Simulation summary

According to LDA, B2 rhodium aluminide (space group Pm-3m, No. 221) has a bulk modulus of 226 GPa. At the GGA-PBEsol level, BaZn (space group Pm-3m, No. 221) (same cell size and shape as BaCd) shows a mean distance to the nearest neighbour of 3.594 Å and a mean distance from the Zn site to its 8 nearest neighbours of 3.594 Å.